strontium diiodide [P4<sub>2</sub>/m]; r2SCAN+rVV10; volume of the unit cell 1201 Å³; number of formula units Z 6